DFT results

compound, space group, case, method, remark, result
kyanite-type Al2GeO5, P-1, -, r²SCAN, -, nearest-neighbour Ge–O distance 1.74 Å; nearest-neighbour Al–O distance 1.83 Å
Sr3SbBO3, P63/mmc, at 600 K, r²SCAN, -, lattice thermal conductivity 1.5 W/m-K; lattice thermal conductivity without isotope scattering 1.5 W/m-K; lattice thermal conductivity at a crystallite size of 100 nm 1.3 W/m-K; lattice contribution to the thermal diffusivity 0.83 mm²/s; volumetric specific heat at constant volume 1.79 MJ/(m³ K); heat-capacity-weighted anharmonic phonon linewidth as a percentage of frequency 5.0
ZrNbB2, Amm2, -, r²SCAN, -, volume-normalised absorption cross-section of a small spherical particle in water over 400–700 nm 13 μm²/μm³; volume-normalised absorption cross-section of a small spherical particle in water over 700–1350 nm 4.7 μm²/μm³
Au3TiTe4, P-43m, -, r2SCAN+rVV10, -, D(E_F) with spin-orbit interaction 0.57 per eV per atom
InAs7O12, P1, -, HSE06+D3(BJ), doubtful: it includes the strain energy of another functional's geometry, E_form -1.1 eV atom⁻¹
Ni4Pd4Cu5, I4/m, -, r²SCAN, -, average Bader volume of Ni 11.1 Å³; average Bader volume of Pd 15.2 Å³; average Bader volume of Cu 11.0 Å³
MgMnPdPt, I-4m2, -, r²SCAN, -, shear modulus 56.0 GPa; Young's modulus 148 GPa; Poisson's coefficient ν 0.32; density 10.4 g/cm³; bulk modulus B 138 GPa; universal anisotropy index A^U 1.7
La2Ni2Te, P-6m2, -, r2SCAN+rVV10, -, bulk modulus B_0 74 GPa
K2B4O5(OH)4·H2O, P-1, -, r²SCAN, -, m_e* (DOS) 0.61 m₀; conduction band effective density of states N_c at 300 K 1.2e+19 cm^-3; energy offset of the second conduction band from the first 1.70 eV; hole effective mass 37 m₀; hole density-of-states effective mass 16 m₀; effective density of states in the valence band at 300 K 1.6e+21 cm^-3
La10Re2Br15, P-1, -, r2SCAN+rVV10, -, V_zz(Re) 55.8 ×10²¹ V/m²; electric field gradient asymmetry η at the rhenium nucleus 0.63; magnitude of e²qQ/h at the Re site 2617 MHz; frequency of the uppermost Re NQR line 736 MHz
RbLuTe2, P63/mmc, -, LDA, -, mean atomic volume 34 A^3/atom
NaMgF3 (sodium magnesium fluoride), Pnma, "(010) surface, F termination above Mg, from the bulk band edges", r²SCAN, -, surface EA 0.6 eV